Computed values

InS [No. 12] was studied in r2SCAN+rVV10, where its elastic constant C11 equals 147 GPa, its elastic constant C12 equals 38.9 GPa, its elastic constant C13 equals 35.5 GPa, its elastic constant C22 equals 89.8 GPa, its elastic constant C23 equals 17.4 GPa and its elastic constant C33 equals 28.0 GPa.
Within r2SCAN+rVV10, FrPb₂Cl₅ [No. 140] is found to have an ab-plane hole mass of 2.3 m_e and a c-axis hole mass mh,c of 12 m_e.
Within r2SCAN+rVV10, CoNiIn2 [P4/mmm] is found to have a mean atomic volume of 15.0 Å^3/atom.
La₂O₂Se (0001) [P3̄m1] on Ga₂Te₅ (100) [I4/m] was studied in r2SCAN+rVV10, where its W_sep equals 0.27 J/m2, its d_min (film–substrate) equals 3.33 Å and its interface dipole Δ equals -0.07 eV.
The V(S) defect in bulk Janus 3R-MoSeS was studied in r2SCAN+rVV10 with HSE06 band edges, where its zero-phonon line (ZPL) for hole capture at q = -1 equals 0.87 eV, its relaxation energy for hole capture in charge state -1 equals 0.08 eV, its PL peak position for radiative hole capture by the -1 charge state equals 0.80 eV and its spectral width of the emission at T = 300 K (h⁺ capture, initial q = -1) equals 0.15 eV.
Within r2SCAN+rVV10 with HSE06 band edges, the V(Mo) defect in 2H-MoSe₂ is found to have a (−2/−3) thermodynamic transition level above the valence band edge of 1.22 eV and a (−2/−3) thermodynamic transition level below the conduction band edge of 0.17 eV.
NdIr₂Ge₂ [No. 129] was studied in DFT (r2SCAN) (remark: metallic, and in good metals electrons carry most of the heat), where its ratio of bulk modulus to shear modulus equals 2.90, its longitudinal wave velocity equals 4.49 km/s, its speed of sound (transverse waves) equals 2.18 km/s, its mean acoustic wave velocity equals 2.45 km/s, its Debye temperature equals 277 K and its theoretical minimum κL equals 0.71 W m⁻¹ K⁻¹.
MoNiRh₂ [No. 59] was studied in DFT (r2SCAN), where its molybdenum electric field gradient (Vzz) equals 2.39 ×10²¹ V/m², its asymmetry parameter of the electric field gradient at Mo equals 0.32, its size of the Mo NMR quadrupolar coupling CQ equals 1.27 MHz, its position of the highest-frequency peak in the molybdenum NQR spectrum equals 0.374 MHz, its nickel electric field gradient (Vzz) equals -2.73 ×10²¹ V/m² and its asymmetry parameter of the electric field gradient at Ni equals 0.81.
Within DFT (r2SCAN), LaAlTa₂O₈ [No. 10] is found to have a mh* (harmonic average over directions) of 2.246 m_e.
Na5PS4Cl2 [Amm2] was studied in hybrid DFT (HSE06), where its theoretical Eg^dir equals 3.95 eV and its theoretical E_gap with SO coupling equals 3.92 eV.
The Al(Si) defect in calcio-olivine (Ca₂SiO₄) was studied in hybrid DFT (HSE06) (remark: further charges may be stable), where its ZPL position for electron capture by a center of charge 0 equals 4.80 eV, its lattice reorganization energy λ (e⁻ capture, initial q = 0) equals 1.49 eV, its ⟨ħω⟩ (e⁻ capture, initial q = 0) equals 60 meV, its lower-bound estimate of the Huang–Rhys parameter S for electron trapping in charge state 0 equals 24.8, its classical barrier for electron capture by multiphonon emission at a center of charge 0 equals 1.84 eV and its vertical emission energy for radiative electron capture by the 0 state equals 3.31 eV.
TiCoCu [No. 63] was studied in DFT-PBEsol, where its lowest q = 0 optical phonon frequency ν_opt (minus sign if imaginary) equals 91.06 1/cm.
Within DFT (r2SCAN), Ta₃NbPt [No. 11] is found to have a mean Bader charge on tantalum atoms of 0.41 e, a mean Bader charge on niobium atoms of 0.24 e and a mean Bader charge on platinum atoms of -1.48 e.
Within r2SCAN+rVV10, C₂₆H₃₈N₄NiO₄ [No. 2] is found to have a mean Bader charge on nitrogen atoms of -1.16 e, a mean Bader charge on hydrogen atoms of 0.03 e, a mean Bader charge on nickel atoms of 1.26 e, a mean Bader charge on carbon atoms of 0.27 e and a mean Bader charge on oxygen atoms of -1.19 e.
Cs₃AlH₆ [No. 225] was studied in DFT (r2SCAN), where its ΔE_hull equals 9 meV atom⁻¹, its cohesive energy Ec equals 2.27 eV/atom and its volumetric mass density equals 3.68 g/cm3.
TiW2Ir [P42/mmc] (on the lattice of TiV2Ir) was studied in DFT (r2SCAN), where its D(E) averaged from about 0.2 eV below to about 0.2 eV above EF equals 0.822 states/eV per atom.
Within DFT (r2SCAN), TiGeO₄ [No. 65] (temperature: 600 K) is found to have a lattice thermal conductivity along the a axis of 5.9 W m⁻¹ K⁻¹, a κL along b of 7.5 W m⁻¹ K⁻¹ and a lattice thermal conductivity along the c axis of 13 W m⁻¹ K⁻¹.
Within hybrid DFT (HSE06), MnCoFe2Al8 [P4/mmm] (1 + 1 superlattice) is found to have a net spin moment of 0.14 μB/atom.
SrSnSiO₅ [No. 15] was studied in DFT (r2SCAN), where its √⟨u²⟩ per Cartesian component for Sr at 0 K equals 0.045 Å, its √⟨u²⟩ per Cartesian component for Sn at 0 K equals 0.030 Å, its √⟨u²⟩ per Cartesian component for Si at 0 K equals 0.040 Å and its √⟨u²⟩ per Cartesian component for O at 0 K equals 0.056 Å.
Within DFT (r2SCAN), MnCr2HfS6 [R3] is found to have an elastic constant C15 of -0.4 GPa.
CsRbLu₂O₄ [No. 187] was studied in MACE-MPA-0 (machine-learned potential), where its arithmetic mean of the Voigt and Reuss shear moduli equals 50.31 GPa, its modulus of elasticity (Hill average) equals 126.2 GPa, its elastic stiffness coefficient c11 equals 186.7 GPa, its elastic stiffness coefficient c12 equals 55.66 GPa, its elastic stiffness coefficient c13 equals 32.78 GPa and its elastic stiffness coefficient c33 equals 160.7 GPa.
Within DFT (r2SCAN), Ba2CuZnO2Se2 [P3m1] is found to have a density of states at the Fermi level of 0.38 per eV per atom.
Within r2SCAN+SOC, holes in RbTlO₂ [No. 166] (remark: The undoped crystal's own electrons and holes change the coefficient by 10 μV/K or more up to 10¹⁸ per cm³ at 900 K, and the second set's often at heavier doping and lower temperature too. Those values hang on the gap, and on giving electrons and holes the same relaxation time. r2SCAN usually makes a gap too narrow. HSE06 gives these bands a gap of 2.02 eV) is found to have a Seebeck coefficient at 600 K and a carrier concentration of 1e+18 cm⁻³ of 866 μV K⁻¹, a Seebeck coefficient at 600 K and a carrier concentration of 1e+19 cm⁻³ of 668 μV K⁻¹, a Seebeck coefficient at 600 K and a carrier concentration of 1e+20 cm⁻³ of 470 μV K⁻¹ and a Seebeck coefficient at 600 K and a carrier concentration of 1e+21 cm⁻³ of 276 μV K⁻¹.
IrCuCdH6 [C2] was studied in hybrid DFT (HSE06), where its theoretical band gap equals 1.88 eV.